DFT results

| formula | symmetry | theory | result |
|---|---|---|---|
| SrNbNO2 | Ima2 | PET-OMAD-S (machine-learned potential) | cell volume (20 atoms) 259.4 Å³ |
| triclinic MgZn<sub>3</sub>Hg<sub>2</sub>S<sub>6</sub> | P1, triclinic | r2SCAN | conventional cell volume 264.2 Å³; number of formula units Z 1; volume per atom 22.02 Å³ |
| orthorhombic Mg<sub>2</sub>AgF<sub>5</sub> | Cmcm, orthorhombic | HSE06 | volume of the conventional unit cell 406.0 Å³; number of formula units Z 4 |
| hexagonal La<sub>5</sub>Sn<sub>3</sub>I | P6<sub>3</sub>/mcm, hexagonal | PBE | unit cell volume (Z = 2) 592.6 Å³ |
| zinc-blende CuCl | F-43m, cubic | PBEsol | volume of the unit cell (8 atoms) 147.9 Å³ |
| CrGaV2O8 | C2/m | r2SCAN | unit-cell volume 275.5 Å³; number of atoms in the cell 24 |
| rhombohedral VIrNiSi<sub>3</sub> | R3m, rhombohedral | r2SCAN+rVV10 | unit cell volume (hexagonal axes) 255.8 Å³; number of atoms in the cell 18 |
| tetragonal TiZrO<sub>4</sub> | I4<sub>1</sub>/a, tetragonal | MACE-MPA-0+D3(BJ) (machine-learned potential) | unit-cell volume 263.9 Å³; number of formula units Z 4 |
| Ca3Ti2VO9 | Cmcm | PBE+U | unit cell volume 708.6 Å³; number of atoms in the cell 60; volume per atom 11.81 Å³ |
| monoclinic TaNb<sub>6</sub>Ru<sub>7</sub> | C2/m, monoclinic | PET-OMat-S (machine-learned potential) | unit cell volume (28 atoms) 452.1 Å³ |
| rhombohedral CdHgSSe | R3m, rhombohedral | LDA | cell volume V (hexagonal axes) 312.7 Å³; number of formula units Z 3 |
| hexagonal YCu<sub>2</sub>Si | P6<sub>3</sub>/mmc, hexagonal | PET-MAD-S 1.6 (machine-learned potential) | unit cell volume (8 atoms) 131.6 Å³ |
| tetragonal TaNi<sub>5</sub>Cu<sub>2</sub> | I4/mmm, tetragonal | r2SCAN | unit-cell volume (16 atoms) 183.4 Å³ |
| BiInS3 | P21/m | r2SCAN+rVV10 | cell volume V (Z = 2) 248.4 Å³; volume per atom 24.84 Å³ |
| tetragonal Ti<sub>4</sub>Co<sub>5</sub>Cu | P4/mmm, tetragonal | r2SCAN | cell volume V 128.6 Å³; number of atoms in the cell 10; volume per atom 12.86 Å³ |
| VOF | P21/m | r2SCAN+U | unit cell volume 434.9 Å³; number of formula units Z 12 |
| monoclinic VMo<sub>3</sub>N<sub>4</sub> | P2/m, monoclinic | PBEsol | unit-cell volume (Z = 1) 75.83 Å³ |
| CaSb2 | P21/m | PBEsol | conventional cell volume 162.3 Å³; number of atoms in the cell 6 |
| cubic Al<sub>3</sub>InP<sub>4</sub> | P-43m, cubic | GFN1-xTB (tight binding) | unit-cell volume (8 atoms) 181.1 Å³ |
| monoclinic PaO(PO<sub>4</sub>) | C2/c, monoclinic | r2SCAN | volume of the conventional unit cell 441.8 Å³; number of atoms in the cell 28 |
| DyCsSe2 | R-3m | MACE-MPA-0 (machine-learned potential) | conventional cell volume (hexagonal axes) 398.9 Å³; number of atoms in the cell 12 |
| tetragonal V<sub>5</sub>W<sub>2</sub>Cr | I4/mmm, tetragonal | PBEsol | volume of the conventional unit cell 213.5 Å³; number of formula units Z 2 |
| orthorhombic Ag<sub>2</sub>Ti<sub>2</sub>P<sub>2</sub>S<sub>11</sub> | Pnma, orthorhombic | r2SCAN+rVV10 | unit-cell volume (Z = 4) 1397 Å³ |
| monoclinic HfSi<sub>3</sub>S<sub>8</sub> | C2/m, monoclinic | r2SCAN | cell volume 437.8 Å³; number of formula units Z 2; volume per atom 18.24 Å³ |